{"compound": "Ba7Pt3 intermetallic", "space_group": "P63mc, no. 186", "method": "r2SCAN meta-GGA", "convex hull distance ΔE_hull [meV per atom]": 64, "cohesion energy [eV per atom]": 3.73, "total density of states (TDOS) at EF [per eV per atom]": 0.65, "Sommerfeld parameter γ from the bare DOS at EF [mJ/(mol K²)]": 15.2, "density [g cm⁻³]": 6.38, "DFT+SOC formation energy [eV per atom]": -0.564}
{"compound": "HfTaMn4", "space_group": "P-3m1", "method": "r2SCAN meta-GGA", "convex hull distance ΔE_hull [meV per atom]": 7, "cohesion energy [eV per atom]": 4.67, "total density of states (TDOS) at EF [per eV per atom]": 0.63, "Sommerfeld parameter γ from the bare DOS at EF [mJ/(mol K²)]": 8.94, "density [g cm⁻³]": 10.69, "DFT+SOC formation energy [eV per atom]": -0.137}
{"compound": "Na4Mn3CrS8", "space_group": "C2/m", "method": "r2SCAN meta-GGA", "convex hull distance ΔE_hull [meV per atom]": 22, "cohesion energy [eV per atom]": 3.72, "total density of states (TDOS) at EF [per eV per atom]": 0.18, "Sommerfeld parameter γ from the bare DOS at EF [mJ/(mol K²)]": 6.7, "density [g cm⁻³]": 3.22}
{"compound": "Sr2Rh3PdSn4 intermetallic", "space_group": "P-4m2, no. 115", "method": "r2SCAN meta-GGA", "convex hull distance ΔE_hull [meV per atom]": 15, "cohesion energy [eV per atom]": 4.39, "total density of states (TDOS) at EF [per eV per atom]": 0.67, "Sommerfeld parameter γ from the bare DOS at EF [mJ/(mol K²)]": 15.7, "density [g cm⁻³]": 7.85, "DFT+SOC formation energy [eV per atom]": -0.678}
{"compound": "CoAlGe (cobalt aluminum germanide)", "space_group": "Pnma, no. 62", "method": "r2SCAN meta-GGA", "convex hull distance ΔE_hull [meV per atom]": 133, "cohesion energy [eV per atom]": 4.29, "total density of states (TDOS) at EF [per eV per atom]": 0.52, "Sommerfeld parameter γ from the bare DOS at EF [mJ/(mol K²)]": 3.66, "density [g cm⁻³]": 6.18}
{"compound": "NiRu4Ir7 intermetallic", "space_group": "P-1, no. 2", "method": "r2SCAN meta-GGA", "convex hull distance ΔE_hull [meV per atom]": 35, "cohesion energy [eV per atom]": 6.65, "total density of states (TDOS) at EF [per eV per atom]": 0.96, "Sommerfeld parameter γ from the bare DOS at EF [mJ/(mol K²)]": 27.1, "density [g cm⁻³]": 18.25, "DFT+SOC formation energy [eV per atom]": -0.018}
{"compound": "As2MgPd7Sb2", "space_group": "I4/mmm, no. 139", "method": "r2SCAN meta-GGA", "convex hull distance ΔE_hull [meV per atom]": 85, "cohesion energy [eV per atom]": 3.84, "total density of states (TDOS) at EF [per eV per atom]": 0.43, "Sommerfeld parameter γ from the bare DOS at EF [mJ/(mol K²)]": 12.1, "density [g cm⁻³]": 8.44, "DFT+SOC formation energy [eV per atom]": -0.397}
{"compound": "SrCaPdSi3 (strontium calcium palladium silicide)", "space_group": "Fmmm, no. 69", "method": "r2SCAN meta-GGA", "convex hull distance ΔE_hull [meV per atom]": 18, "cohesion energy [eV per atom]": 4.36, "total density of states (TDOS) at EF [per eV per atom]": 0.36, "Sommerfeld parameter γ from the bare DOS at EF [mJ/(mol K²)]": 5.10, "density [g cm⁻³]": 4.01}
{"compound": "TiRhPtAl intermetallic", "space_group": "I-4m2, no. 119", "method": "r2SCAN meta-GGA", "convex hull distance ΔE_hull [meV per atom]": 16, "cohesion energy [eV per atom]": 5.92, "total density of states (TDOS) at EF [per eV per atom]": 0.22, "Sommerfeld parameter γ from the bare DOS at EF [mJ/(mol K²)]": 2.12, "density [g cm⁻³]": 10.7, "DFT+SOC formation energy [eV per atom]": -1.062}
{"compound": "TaV2Se6 (tantalum vanadium selenide)", "space_group": "C2/m, no. 12", "method": "r2SCAN+rVV10", "convex hull distance ΔE_hull [meV per atom]": 16, "cohesion energy [eV per atom]": 4.71, "total density of states (TDOS) at EF [per eV per atom]": 0.21, "Sommerfeld parameter γ from the bare DOS at EF [mJ/(mol K²)]": 4.50, "density [g cm⁻³]": 6.33, "DFT+SOC formation energy [eV per atom]": -0.889}
{"compound": "NiPdP (nickel palladium phosphide)", "space_group": "P-62m, no. 189", "method": "r2SCAN meta-GGA", "convex hull distance ΔE_hull [meV per atom]": 47, "cohesion energy [eV per atom]": 4.51, "total density of states (TDOS) at EF [per eV per atom]": 0.62, "Sommerfeld parameter γ from the bare DOS at EF [mJ/(mol K²)]": 4.41, "density [g cm⁻³]": 8.70}
{"compound": "SrPd2Bi", "space_group": "R-3m", "method": "r2SCAN+rVV10", "convex hull distance ΔE_hull [meV per atom]": 73, "cohesion energy [eV per atom]": 3.95, "total density of states (TDOS) at EF [per eV per atom]": 0.53, "Sommerfeld parameter γ from the bare DOS at EF [mJ/(mol K²)]": 5.04, "density [g cm⁻³]": 8.66, "DFT+SOC formation energy [eV per atom]": -0.567}
{"compound": "SrZrPt2Zn2 intermetallic", "space_group": "P-3m1, no. 164", "method": "r2SCAN meta-GGA", "convex hull distance ΔE_hull [meV per atom]": 47, "cohesion energy [eV per atom]": 4.43, "total density of states (TDOS) at EF [per eV per atom]": 0.64, "Sommerfeld parameter γ from the bare DOS at EF [mJ/(mol K²)]": 9.00, "density [g cm⁻³]": 9.35, "DFT+SOC formation energy [eV per atom]": -0.788}
{"compound": "ScIr6Ga5", "space_group": "Immm", "method": "r2SCAN meta-GGA", "convex hull distance ΔE_hull [meV per atom]": 4, "cohesion energy [eV per atom]": 5.67, "total density of states (TDOS) at EF [per eV per atom]": 0.28, "Sommerfeld parameter γ from the bare DOS at EF [mJ/(mol K²)]": 7.9, "density [g cm⁻³]": 15.06, "DFT+SOC formation energy [eV per atom]": -0.567}
{"compound": "Sr2Ca3Mg", "space_group": "Cmmm", "method": "r2SCAN meta-GGA", "convex hull distance ΔE_hull [meV per atom]": 59, "cohesion energy [eV per atom]": 1.90, "total density of states (TDOS) at EF [per eV per atom]": 1.08, "Sommerfeld parameter γ from the bare DOS at EF [mJ/(mol K²)]": 15.24, "density [g cm⁻³]": 2.04}
{"compound": "La3Rh3Ga8", "space_group": "C2/m", "method": "r2SCAN meta-GGA", "convex hull distance ΔE_hull [meV per atom]": 77, "cohesion energy [eV per atom]": 4.39, "total density of states (TDOS) at EF [per eV per atom]": 0.33, "Sommerfeld parameter γ from the bare DOS at EF [mJ/(mol K²)]": 10.8, "density [g cm⁻³]": 7.92}
{"compound": "MnRhGa", "space_group": "P63/mmc", "method": "r2SCAN meta-GGA", "convex hull distance ΔE_hull [meV per atom]": 8, "cohesion energy [eV per atom]": 4.38, "total density of states (TDOS) at EF [per eV per atom]": 0.39, "Sommerfeld parameter γ from the bare DOS at EF [mJ/(mol K²)]": 2.73, "density [g cm⁻³]": 8.88}
{"compound": "FePt12Ga3 intermetallic", "space_group": "P4/mmm, no. 123", "method": "r2SCAN meta-GGA", "convex hull distance ΔE_hull [meV per atom]": 14, "cohesion energy [eV per atom]": 5.50, "total density of states (TDOS) at EF [per eV per atom]": 0.63, "Sommerfeld parameter γ from the bare DOS at EF [mJ/(mol K²)]": 23.7, "density [g cm⁻³]": 18.2, "DFT+SOC formation energy [eV per atom]": -0.393}
{"compound": "BaSrAu2As2", "space_group": "P-3m1", "method": "r2SCAN+rVV10", "convex hull distance ΔE_hull [meV per atom]": 0.0, "cohesion energy [eV per atom]": 4.05, "total density of states (TDOS) at EF [per eV per atom]": 0.03, "Sommerfeld parameter γ from the bare DOS at EF [mJ/(mol K²)]": 0.48, "density [g cm⁻³]": 8.30, "DFT+SOC formation energy [eV per atom]": -1.070}
{"compound": "CaEu2UN4", "space_group": "I4/mmm", "method": "r2SCAN meta-GGA", "convex hull distance ΔE_hull [meV per atom]": 23, "cohesion energy [eV per atom]": 5.35, "total density of states (TDOS) at EF [per eV per atom]": 1.26, "Sommerfeld parameter γ from the bare DOS at EF [mJ/(mol K²)]": 23.76, "density [g cm⁻³]": 8.42, "DFT+SOC formation energy [eV per atom]": -1.498}
{"compound": "TiPd6Au2 intermetallic", "space_group": "C2/m, no. 12", "method": "r2SCAN meta-GGA", "convex hull distance ΔE_hull [meV per atom]": 23, "cohesion energy [eV per atom]": 4.36, "total density of states (TDOS) at EF [per eV per atom]": 0.41, "Sommerfeld parameter γ from the bare DOS at EF [mJ/(mol K²)]": 8.82, "density [g cm⁻³]": 12.93, "DFT+SOC formation energy [eV per atom]": -0.355}
{"compound": "Ca8Sn2Ge (calcium tin germanide)", "space_group": "C2/m, no. 12", "method": "r2SCAN meta-GGA", "convex hull distance ΔE_hull [meV per atom]": 93, "cohesion energy [eV per atom]": 2.98, "total density of states (TDOS) at EF [per eV per atom]": 0.51, "Sommerfeld parameter γ from the bare DOS at EF [mJ/(mol K²)]": 13.1, "density [g cm⁻³]": 2.93, "DFT+SOC formation energy [eV per atom]": -0.523}
{"compound": "Sr5Ag2Au", "space_group": "I4/mcm", "method": "r2SCAN meta-GGA", "convex hull distance ΔE_hull [meV per atom]": 27, "cohesion energy [eV per atom]": 2.61, "total density of states (TDOS) at EF [per eV per atom]": 0.57, "Sommerfeld parameter γ from the bare DOS at EF [mJ/(mol K²)]": 10.80, "density [g cm⁻³]": 5.09, "DFT+SOC formation energy [eV per atom]": -0.345}
{"compound": "NbNi2S3 (niobium nickel sulfide)", "space_group": "P21/m, no. 11", "method": "r2SCAN+rVV10", "convex hull distance ΔE_hull [meV per atom]": 114, "cohesion energy [eV per atom]": 5.06, "total density of states (TDOS) at EF [per eV per atom]": 0.52, "Sommerfeld parameter γ from the bare DOS at EF [mJ/(mol K²)]": 7.38, "density [g cm⁻³]": 4.98}